Simulation summary

At the HSE06+MBD-FI (on r²SCAN+U+rVV10's structures) level, triclinic CuS4O13 [P-1, No. 2] (scheme: MBD-FI, parts: layers) shows an exfoliation energy in HSE06+MBD-FI of 7.6 meV/Å².